Calculated properties

According to r²SCAN, LaNiN (P42/mmc) has a lanthanum 5d density of states at the Fermi energy per eV per lanthanum atom of 0.16, a lanthanum 4f density of states at the Fermi energy per eV per lanthanum atom of 0.046, a nickel 3d density of states at the Fermi energy per eV per nickel atom of 0.48 and a nitrogen 2p density of states at the Fermi energy per eV per nitrogen atom of 0.24.
According to PET-MAD-S 1.6+D3(BJ) (machine-learned potential), InZn3ScO6 (R3m) has a bulk elastic modulus of 154 GPa.
According to r²SCAN+rVV10, Cs3RbPo2 (P-4m2) has an E above hull of 36 meV atom⁻¹, an atomisation energy per atom of 2.43 eV per atom, a ρ of 4.18 g cm⁻³ and a formation energy with SOC of -1.032 eV per atom.
At the r²SCAN+rVV10 level, Y6CTe3Se2 (C2/m) (remark: metallic, and in good metals electrons carry most of the heat) shows a B/G ratio of 1.64, a longitudinal elastic wave velocity (v_l) of 4.81 km/s, a speed of sound (transverse waves) of 2.79 km/s, an average acoustic velocity of 3.10 km/s, a Debye temperature (Θ_D) of 315 K and an amorphous limit of the lattice thermal conductivity of 0.68 W m⁻¹ K⁻¹.
According to r²SCAN, antiperovskite Ca3BiN (Pm-3m) has a bulk elastic modulus of 59 GPa.
According to r²SCAN+rVV10, Bi12Pd4Ba (Im-3) has a density of states at the Fermi energy including spin-orbit interaction of 0.48 per eV per atom.
At the r²SCAN+U level, Nb2Co2O7 (C2/m) shows a ΔE_f of -2.32 eV per atom.
According to r²SCAN, Zn2Au4MgCa (R-3m) has an ε_1 at 633 nm of -19 and an Im(ε) at 633 nm of 11.
At the r²SCAN with HSE06 band edges level, O_i in Ti3Ca2O8 (C2/m) (at the allowed chemical potentials that minimize its formation energy) (remark: further charges may be stable) shows a formation energy (charge +1, Fermi level at VBM) of 0.93 eV, a formation energy (charge 0, Fermi level at VBM) of 2.11 eV, a formation energy (charge -1, Fermi level at VBM) of 4.79 eV and a formation energy (charge -2, Fermi level at VBM) of 6.87 eV.
According to r²SCAN, InZn4Ca5 (P4/mmm) has a density of electronic states at ε_F of 0.59 per eV per atom.
According to r²SCAN + spin-orbit coupling, n-type carriers in CaB4O6F2 (P-1) has a peak thermoelectric power factor per relaxation time at 300 K of 3.5 ×10¹⁰ W/(m K² s), a peak thermoelectric power factor per relaxation time at 600 K of 9.6 ×10¹⁰ W/(m K² s) and a peak thermoelectric power factor per relaxation time at 900 K of 17 ×10¹⁰ W/(m K² s).
According to r²SCAN+rVV10 with HSE06 band edges, Fd-3m LaNi2(110) on P3121 GeO2(10-11) (remark: this method failed a lab check: a barrier's change between two metals on one substrate) has a Schottky barrier height for electrons of 0.27 eV and a Schottky barrier height for holes of 5.16 eV.
According to GGA-PBEsol, TaCsN2 (I-42d) has a lowest ω_opt(Γ) (< 0 if imaginary) of 18.63 1/cm.
At the HSE level, N_O in lithium oxide (Pnma) shows a (1+/2+) charge transition level above the VBM of 1.15 eV, a (1+/2+) charge transition level below the CBM of 6.34 eV, a (0/1+) charge transition level above the VBM of 1.24 eV, a (0/1+) charge transition level below the CBM of 6.25 eV, a (1−/0) charge transition level above the VBM of 2.51 eV and a (1−/0) charge transition level below the CBM of 4.98 eV.
According to HSE, the C_O-Zr_Si associate in alpha-quartz silica (remark: the host may rearrange around C_O–Zr_Si(+1)) has a magnetic moment (q = +1) of 1 Bohr magnetons.
At the r²SCAN level, SnZnBeGeP4 (Ama2) shows an energy relative to the I-4 ordering of 31.19 meV atom⁻¹.
At the r²SCAN+DMFT at 600 K with a fixed double counting, paramagnetic level, Fe3Ta2Ge (P6_3/mmc) (double counting: fixed, kelvin: 600) shows a DMFT bandgap E_g in the PM phase of 0.0 eV.
According to r²SCAN, ordered Mg0.5Cd0.25Zn0.25S(102) surface (I-42m) (terminated by Mg2CdZnS4 over Mg2CdZnS4) has a direction-averaged surface stress (tensile positive) of 0.1 N/m.
At the r²SCAN level, NiRhP6 (C2/m) shows a shear modulus of 90 GPa and a modulus of elasticity of 222 GPa.
According to r²SCAN+U, CoZn3O4 (Pmn2_1) has a Zn-projected mean phonon frequency of 184 1/cm, a Co-projected mean phonon frequency of 203 1/cm and an O-projected mean phonon frequency of 448 1/cm.
According to HSE, N_O in ordered In1.5Ga0.5O3 (Ia-3) has a (2+/3+) charge transition level above the VBM of 1.18 eV, a (2+/3+) charge transition level below the CBM of 1.57 eV, a (1−/0) charge transition level above the VBM of 1.91 eV and a (1−/0) charge transition level below the CBM of 0.84 eV.
According to r²SCAN+U, CrZnLa2O6 (P-1) has a magnetic moment of 0.00 μ_B/atom.
At the GGA-PBEsol level, Ta_Au (next to 10 Au and 2 Sn) in zeta′-SnAu5 (1 in every 20 substituted) shows a substitution energy E_sub of 0.41 eV.
At the r²SCAN level, SnInPd4Mn2 (R-3m) shows a 11 component of the elastic stiffness tensor in Voigt notation of 217 GPa, a 12 component of the elastic stiffness tensor in Voigt notation of 110 GPa, a 13 component of the elastic stiffness tensor in Voigt notation of 89.5 GPa, a 33 component of the elastic stiffness tensor in Voigt notation of 238 GPa, a 44 component of the elastic stiffness tensor in Voigt notation of 32.2 GPa and a 14 component of the elastic stiffness tensor in Voigt notation of -28.9 GPa.
According to r²SCAN, Y2Mo3Si4 (P21/c) has a shear modulus of 105 GPa and a modulus of elasticity of 260 GPa.
According to optB88-vdW, AgLiPdY3 (I4/mmm) (remark: doubtful: it includes the strain energy of another functional's geometry) has a ΔE_f of -0.39 eV per atom.
According to r²SCAN, Ga2Ni5Ca (Immm) has an interband part of Im ε(ω) at a photon energy of 0.5 eV of 40, an interband part of Im ε(ω) at a photon energy of 0.75 eV of 48, an interband part of Im ε(ω) at a photon energy of 1 eV of 45, an interband part of Im ε(ω) at a photon energy of 1.25 eV of 40, an interband part of Im ε(ω) at a photon energy of 1.5 eV of 33 and an interband part of Im ε(ω) at a photon energy of 2 eV of 20.
At the r²SCAN level, DyTl (Pm-3m) shows an ε_1 at 633 nm of -5.8 and an Im(ε) at 633 nm of 26.
According to r²SCAN, Bi2CrGeO8 (P21/m) has a ΔE_f of -1.63 eV per atom.
According to r²SCAN+SOC, ZrHfN2 (R-3m) has a ΔE_f of -1.92 eV per atom.
According to r²SCAN, Rh2CdGa (P4/mmm) has a ⟨V_Bader⟩(Rh) of 16.8 Å3, a ⟨V_Bader⟩(Cd) of 15.1 Å3 and a ⟨V_Bader⟩(Ga) of 10.8 Å3.
At the r²SCAN level, Sc2Ba3O5Te (P4/mmm) shows a ΔE_f of -3.21 eV per atom.